Calculated properties

[linear response in PBEsol, with spin-orbit coupling] Ra2Mg (I4/mmm): electron-phonon coupling strength (SOC included) = 0.35